Computed values

At the r²SCAN level, orthorhombic Sn2Mn in Fddd, No. 70 shows a nearest neighbours (Mn–Sn) of 2.79 Å.

According to PBEsol, tetragonal Rh2WMg in P4/mmm, No. 123 has an elastic constant C13 of 129.9 GPa, an elastic constant C33 of 217.9 GPa, an elastic constant C44 of 123.8 GPa, a Drude plasma energy (mean over directions) of 6.451 eV, a Drude plasma energy (in the basal plane) of 6.236 eV and a Drude plasma energy (along c) of 6.860 eV.

According to LDA, α-oxygen (O) (-3% (100) biaxial strain) has a volume of 15 Å³ per atom.

At the r²SCAN level, rhombohedral Zn7Mg2 in R-3m, No. 166 shows a unscreened plasma energy of free electrons of 5.37 eV, a least unscreened plasma energy over polarisations of 4.96 eV, a lowest plasmon of 11.87 eV, a plasmonic quality −ε1/ε2 at 633 nm of 0.66, a sunlight absorbed by an opaque piece of 23 % and a daylight through a 10 nm film of 11 %.